First-principles data

Task: estimate the r2SCAN+rVV10 result for I10PtY6 in P-1.
Answer: magnetic moment 0.00 μB/formula unit

Task: estimate the r2SCAN+U result for CuMn2O5Sr in P2/c.
Answer: magnetic moment 0.00 μB/formula unit